First-principles data

Sr2Au3InAl4 (P-4m2) by r²SCAN -> reflectance trough wavelength 740 nm, reflectance at the dip minimum 58 %